With r2SCAN+D3(BJ), we obtain for ScZn3GaO6 in R3m a cell volume V (hexagonal axes) of 375.6 Å³ and a number of atoms in the cell of 33.
With r²SCAN, we obtain for CaMgW2O8 in I-4 a volume of the unit cell of 287.1 Å³ and a number of formula units Z of 2.
Calculations on Bi2Cu2O5Br in P4/mmm with r2SCAN+rVV10 yield a cell volume V of 153.7 Å³ and a number of formula units Z of 1.
Calculations on HfSi2N4 in Pnma with r²SCAN yield a unit cell volume of 244.2 Å³ and a number of atoms in the cell of 28.
With PBEsol, we obtain for In2GaAs3 in P-3m1 a conventional cell volume of 127.7 Å³ and a number of formula units Z of 1.
With PBE, we obtain for boron subphosphide (B6P) in R-3m a unit cell volume (hexagonal axes, Z = 6) of 368.8 Å³.
With BEEF-vdW, we obtain for La3Pt3InSn2 in Amm2 a unit cell volume of 443.4 Å³ and a number of atoms in the cell of 18.
With SCAN+rVV10, we obtain for Be2SiGeP3Sb in P1 a unit-cell volume of 148.7 Å³, a number of formula units Z of 1 and a volume per atom of 18.59 Å³.
With OFR2, we obtain for TaNb3AsBi3 in Pmm2 a cell volume of 170.2 Å³, a number of formula units Z of 1 and a volume per atom of 21.28 Å³.
Calculations on lead metaantimonate (PbSb2O6) in P-31m with r2SCAN+rVV10 yield a cell volume (9 atoms) of 130.7 Å³.
Calculations on La3GaO in Pm-3m with r²SCAN yield a unit-cell volume of 125.6 Å³ and a number of formula units Z of 1.
With PET-MAD-S 1.6 (machine-learned potential), we obtain for Sn2Te2Se in Cmc21 a unit cell volume of 614.8 Å³, a number of formula units Z of 4 and a volume per atom of 30.74 Å³.
Calculations on Sr4Hg5La in P4/mmm with SOGGA yield a unit cell volume of 294.5 Å³ and a number of atoms in the cell of 10.
Calculations on Fe7Pd in Pmmm with rVV10 yield a cell volume of 99.49 Å³ and a number of atoms in the cell of 8.
Calculations on Li2BaZrO4 in I-42m with r²SCAN yield a unit cell volume (16 atoms) of 225.6 Å³.
Calculations on HfNi5 in F-43m with LDA yield a unit cell volume (Z = 4) of 276.8 Å³.